DFT results

Hf-Sn compound Hf₃Sn (Pm-3n); optB88-vdW; unit cell volume 172.9 Å³; number of formula units Z 2
Cs₃GaICl₅ (F-43m); DFT (PBE); unit cell volume (Z = 8) 3230 Å³
Ba-Os-Al compound BaOs₄Al₄ (P4/nmm); r2SCAN meta-GGA; unit cell volume 313.4 Å³; number of atoms in the cell 18; volume per atom 17.41 Å³
Hf3SnS8 (P-3m1); rVV10; unit cell volume 277.0 Å³; number of atoms in the cell 12